First-principles data

Formula & Space group & System & Functional & Work function [eV] \\
\hline
monoclinic NbP$_{2}$ & C2/m & (10-1)-oriented surface & r²SCAN & 5.3 \\